RbLi2BiBrCl5 (P1, triclinic) was studied in DFT-r2SCAN, where its unit cell volume equals 308.1 Å³ and its number of formula units Z equals 1.
Within r²SCAN+U, Ag2V2O7 (C2/c, monoclinic) is found to have a volume of the unit cell (Z = 4) of 681.1 Å³.
Al3ScO6 (R-3, rhombohedral) was studied in DFT-PBEsol, where its unit cell volume (hexagonal axes) equals 581.7 Å³ and its number of atoms in the cell equals 60.
CoSi (Fm-3m, cubic) was studied in MACE-MPA-0 (machine-learned potential), where its conventional cell volume (Z = 4) equals 102.1 Å³.
CsCl-type MgPd was studied in DFT-PBEsol, where its volume of the conventional unit cell (2 atoms) equals 31.00 Å³ and its volume per atom equals 15.50 Å³.
Within r²SCAN+rVV10, Cu4AuPO4 (I4/m) is found to have a unit-cell volume (Z = 4) of 572.0 Å³.
Within vdW-DF-cx, Hf4Ni3Zn (P4/mmm, tetragonal) is found to have a unit cell volume of 127.5 Å³ and a number of formula units Z of 1.
FeN (I4/mmm, tetragonal) was studied in SevenNet-l3i5 (machine-learned potential), where its volume of the conventional unit cell (Z = 2) equals 34.09 Å³ and its volume per atom equals 8.524 Å³.
Th2B2C3 (Pnnm, orthorhombic) was studied in DFT-r2SCAN, where its cell volume V equals 192.1 Å³, its number of formula units Z equals 2 and its volume per atom equals 13.72 Å³.
Within DFT-r2SCAN, CaMg2MnSe4 (Fmmm) is found to have a cell volume V of 700.4 Å³, a number of atoms in the cell of 32 and a volume per atom of 21.89 Å³.
Within PET-OMAD-S (machine-learned potential), ZrSiGe2 (P3m1) is found to have a unit-cell volume of 95.40 Å³ and a number of atoms in the cell of 4.
Within MACE-MPA-0 (machine-learned potential), VSe (P63/mmc, hexagonal) (remark: not the ground state) is found to have a unit cell volume (Z = 2) of 71.70 Å³.
monoclinic double perovskite Sr2CaMoO6 was studied in DFT-HSE06, where its conventional cell volume (Z = 2) equals 274.8 Å³.
Ag (Fm-3m) was studied in B3LYP, where its cell volume equals 75.64 Å³, its number of atoms in the cell equals 4 and its volume per atom equals 18.91 Å³.
Within DFT-HSE06, CuAlSSe (Cc, monoclinic) is found to have a unit cell volume (Z = 4) of 323.6 Å³.
Within DFT (LDA), HgSiSe (Pmn21, orthorhombic) is found to have a volume of the conventional unit cell of 127.6 Å³ and a number of atoms in the cell of 6.
Al4SbAs2P (P-42m, tetragonal) was studied in DFT-r2SCAN, where its volume of the conventional unit cell equals 190.2 Å³, its number of formula units Z equals 1 and its volume per atom equals 23.78 Å³.
orthorhombic Ti3Sn was studied in r²SCAN+D3(BJ), where its volume of the conventional unit cell equals 279.1 Å³ and its number of formula units Z equals 4.
HfNbOsB (Amm2) was studied in DFT-r2SCAN, where its unit cell volume equals 229.0 Å³ and its number of atoms in the cell equals 16.
ZnAlSiN3 (P21, monoclinic) was studied in DFT-HSE06, where its unit cell volume (24 atoms) equals 247.7 Å³.
Within MS-B86bl, Zr3Rh2PdAlIn2 (Amm2, orthorhombic) is found to have a unit cell volume (Z = 2) of 332.8 Å³ and a volume per atom of 18.49 Å³.
Na2InGaTe4 (Amm2, orthorhombic) was studied in MACE-MPA-0 (machine-learned potential), where its unit cell volume equals 597.2 Å³ and its number of formula units Z equals 2.
CoNi5 (C2/m, monoclinic) was studied in DFT-PBEsol, where its volume of the unit cell (Z = 2) equals 124.5 Å³.
Within DFT (LDA), MnS (Fm-3m, cubic) (remark: not the ground state) is found to have a unit cell volume of 112.4 Å³, a number of formula units Z of 4 and a volume per atom of 14.05 Å³.
Within MACE-MPA-0 (machine-learned potential), LaPt2AgSi2 (P-3m1) is found to have a cell volume V of 113.1 Å³ and a number of atoms in the cell of 6.
Within DFT-PBE, Ta5C4 (I4/m, tetragonal) is found to have a cell volume V of 220.0 Å³ and a number of formula units Z of 2.
Mg15ZnS16 (P-42m, tetragonal) was studied in DFT-r2SCAN, where its conventional cell volume equals 719.7 Å³ and its number of formula units Z equals 1.
Ag5IO6 (R-3c) was studied in HSEsol, where its volume of the conventional unit cell (hexagonal axes, 72 atoms) equals 953.3 Å³.
Within MACE-MPA-0 (machine-learned potential), Mg2As2S4BrCl (Cm, monoclinic) is found to have a volume of the conventional unit cell (20 atoms) of 454.7 Å³.
GaAl2N3 (P63mc, hexagonal) was studied in DFT (LDA), where its volume of the unit cell equals 126.6 Å³ and its number of atoms in the cell equals 12.
Sc3Sn (Pm-3m) was studied in PET-OMAD-S (machine-learned potential), where its conventional cell volume equals 87.36 Å³ and its number of atoms in the cell equals 4.
Rb2PbAs2 (Ibam, orthorhombic) was studied in optB88-vdW, where its unit cell volume (Z = 4) equals 778.1 Å³ and its volume per atom equals 38.90 Å³.